MACE-MPA-0+D3(BJ) (machine-learned potential) gives Al$_2$SeS (R3m) a volume of the unit cell (hexagonal axes) of 560.6 Å³ and a number of formula units Z of 6. LDA gives InGaAs$_2$ (Pmn2$_1$) a volume of the unit cell of 198.5 Å³ and a number of formula units Z of 2. PBEsol gives ordered SnS$_{0.5}$Se$_{0.5}$ (R$\bar{3}$m) a volume of the unit cell (hexagonal axes) of 299.9 Å³, a number of atoms in the cell of 12 and a volume per atom of 24.99 Å³. PBEsol predicts that Cu$_2$ZnGeSe$_3$Te (Cm) has a volume of the unit cell of 362.1 Å³ and a number of atoms in the cell of 16. r²SCANh gives K$_2$TiZnSi$_2$ (P$\bar{4}$m2) a volume of the unit cell (6 atoms) of 149.7 Å³ and a volume per atom of 24.95 Å³. PBEsol gives Gd$_2$GaAlO$_6$ (C2/m) a volume of the unit cell (20 atoms) of 231.2 Å³. PET-OMat-S (machine-learned potential) predicts that NbRu$_2$Ti (P4/mmm) has a volume of the unit cell (4 atoms) of 61.59 Å³ and a volume per atom of 15.40 Å³. SevenNet-l3i5 (machine-learned potential) predicts that InBTeF$_4$ (F$\bar{4}$3m) has a volume of the unit cell of 509.2 Å³ and a number of formula units Z of 4.